Simulation summary

When Ga4P3Bi (I-42m, tetragonal) is calculated with DFT (r2SCAN), the volume of the unit cell (16 atoms) is 362.5 Å³.

We ran DFT (r2SCAN) on CuNb2 (P4/nmm, tetragonal) and found that its volume of the unit cell (Z = 2) is 96.40 Å³.

When ZrSe2 (zirconium diselenide) (I-42d, tetragonal) is calculated with DFT-LDA, the volume of the unit cell (12 atoms) is 352.6 Å³.

When Mn2CsF5 (Imma, orthorhombic) is calculated with PBE+U, the volume of the unit cell (32 atoms) is 596.5 Å³ and the volume per atom is 18.64 Å³.

We ran DFT (r2SCAN) on LaNiO2 (P4/mmm) and found that its volume of the unit cell is 52.56 Å³ and its number of formula units Z is 1.

We ran DFT (PBEsol) on Tc2Re3Mo3Zr4 (P-6m2, hexagonal) and found that its volume of the unit cell is 207.1 Å³ and its number of formula units Z is 1.

When Al4ZnSb4S (R3m, rhombohedral) is calculated with DFT (r2SCAN), the volume of the unit cell (hexagonal axes) is 830.1 Å³, the number of formula units Z is 3 and the volume per atom is 27.67 Å³.

We ran r2SCAN+rVV10 on C22H36N6NiO2S4 (P-1, triclinic) and found that its volume of the unit cell is 658.2 Å³ and its number of atoms in the cell is 71.